Calculated properties

ScCuSSe in #12 by N12 -> unit cell volume 300.1 Å³, number of atoms in the cell 16
Zr2CuAsP in #156 by r2SCAN meta-GGA -> unit cell volume 172.8 Å³, number of formula units Z 2
KPtGa4Ge2 in #166 by r2SCAN+rVV10 -> unit cell volume (hexagonal axes, 24 atoms) 520.1 Å³
Ag2TiTe3O12 in #12 by r2SCAN meta-GGA -> unit cell volume (36 atoms) 520.2 Å³, volume per atom 14.45 Å³
cubic perovskite lithium metaniobate by DFT-LDA -> unit cell volume 59.79 Å³, number of atoms in the cell 5
Ni4Al in #74 by PET-OMat-S (machine-learned potential) -> unit cell volume 225.8 Å³, number of formula units Z 4
AlBN2 in #187 by PET-OMat-S+D3(BJ) (machine-learned potential) -> unit cell volume 50.03 Å³, number of formula units Z 1
Zr3GeO8 in #121 by r2SCAN meta-GGA -> unit cell volume (24 atoms) 264.2 Å³
La8CoNi2 in #12 by r2SCAN meta-GGA -> unit cell volume 680.7 Å³, number of formula units Z 2, volume per atom 30.94 Å³
HgZn4SSe4 in #119 by PET-OMAD-S+D3(BJ) (machine-learned potential) -> unit cell volume 442.7 Å³, number of formula units Z 2, volume per atom 22.13 Å³
NaCa5MgNi3O12 in C2 by r2SCAN meta-GGA -> unit cell volume (Z = 2) 490.2 Å³
Cu2FeNiO4 in #13 by PBE+U -> unit cell volume 184.0 Å³, number of formula units Z 2
Tl2In2IClBr2 in #99 by DFT (PBEsol) -> unit cell volume 246.1 Å³, number of formula units Z 1
wurtzite ZnO in P63mc by revPBE -> unit cell volume (Z = 2) 50.64 Å³
In3GaAs3Sb in #123 by BEEF-vdW -> unit cell volume 201.5 Å³, number of atoms in the cell 8
Fr2Ga2P2O in #12 by TM -> unit cell volume 351.3 Å³, number of atoms in the cell 14
BaTeO4 in Pbcn by r2SCAN meta-GGA -> unit cell volume (Z = 4) 412.6 Å³
ScPO4 in I41/a by r2SCAN meta-GGA -> unit cell volume (24 atoms) 229.9 Å³
chalcopyrite AgGaS2 in I-42d by r2SCAN meta-GGA -> unit cell volume (16 atoms) 344.3 Å³
LiPd5As in #123 by r2SCAN meta-GGA -> unit cell volume 107.6 Å³, number of formula units Z 1, volume per atom 15.37 Å³
Au3SnSb2 in #139 by r2SCAN meta-GGA -> unit cell volume (12 atoms) 279.3 Å³, volume per atom 23.28 Å³
ZnAl3 in #123 by r2SCAN+D3(BJ)-ATM -> unit cell volume 61.48 Å³, number of formula units Z 1
LiTcO4 in F-43m by r2SCAN meta-GGA -> unit cell volume (24 atoms) 594.5 Å³
Co3PdFe in #63 by DFT (PBEsol) -> unit cell volume (Z = 4) 231.5 Å³, volume per atom 11.57 Å³
hcp elemental ruthenium in #194 by TPSS -> unit cell volume (2 atoms) 27.20 Å³, volume per atom 13.60 Å³
PaO2 in Fm-3m by MACE-MPA-0 (machine-learned potential) -> unit cell volume (Z = 4) 164.4 Å³
FeRhGe2 in #26 by r2SCAN meta-GGA -> unit cell volume 118.6 Å³, number of atoms in the cell 8, volume per atom 14.82 Å³
CsCeCdTe3 in #63 by r2SCAN+rVV10 -> unit cell volume (Z = 4) 931.0 Å³, volume per atom 38.79 Å³
hafnium(IV) selenide (HfSe2) in #122 by DFT (PBEsol) -> unit cell volume 373.7 Å³, number of atoms in the cell 12
Sr2EuBiO6 in P21/c by r2SCAN meta-GGA -> unit cell volume 304.6 Å³, number of atoms in the cell 20
NiOsF6 in R-3 by r2SCAN+U -> unit cell volume (hexagonal axes) 294.7 Å³, number of formula units Z 3, volume per atom 12.28 Å³
Be2Cd2STe3 in #25 by r2SCAN meta-GGA -> unit cell volume (8 atoms) 208.5 Å³